Calculated properties

Calculations on SnAu3Ag7 (P3m1) with DFT-r2SCAN yield a mean imaginary dielectric constant ε₂ due to interband transitions at wavelengths of 800 to 2500 nm of 53.

Calculations on CaCoSi4O10 (Ccce) with r2SCAN+U yield a Co 3d PDOS per atom integrated over occupied states of 7.1, a centroid of the occupied Co 3d PDOS (E_VBM = 0) of -2.59 eV, a Si 3p PDOS per atom integrated over occupied states of 0.9, a centroid of the occupied Si 3p PDOS (E_VBM = 0) of -5.90 eV, an O 2p PDOS per atom integrated over occupied states of 5.2 and a centroid of the occupied O 2p PDOS (E_VBM = 0) of -3.91 eV.

Calculations on the VNb2Li3O6(001) surface (Cmcm) with DFT-r2SCAN yield a specific surface energy of 1.22 J m⁻².

Calculations on the alpha-vanadium(IV) oxide sulfate(001) surface (O-terminated, with 4 O beneath) with r2SCAN+U+rVV10 yield an atom-projected moment m of the V atoms closest to the surface of 0.72 μ_B.

Calculations on PaLaRa2O6 (Fm-3m) with DFT-r2SCAN yield a principal EFG component Vzz at the Ra site of 0.00 ×10²¹ V/m², a principal EFG component Vzz at the La site of 0.00 ×10²¹ V/m², a principal EFG component Vzz at the Pa site of 0.00 ×10²¹ V/m², a principal EFG component Vzz at the O site of -3.16 ×10²¹ V/m², an electric field gradient asymmetry η at the oxygen nucleus of 0.00 and an O quadrupolar coupling constant CQ (absolute value) of 1.96 MHz.

With DFT-r2SCAN, we obtain for In5NiLa (P4/mmm) a bulk modulus B of 66 GPa.

With DFT-r2SCAN, we obtain for InAg6Sb (P4/mmm) a Fermi-level density of states of 0.25 per eV per atom.

With DFT-r2SCAN, we obtain for NbTaO5 (Pnma) (remark: has imaginary modes; without LO-TO splitting) a highest-frequency Γ mode without LO–TO splitting of 1021 cm^-1.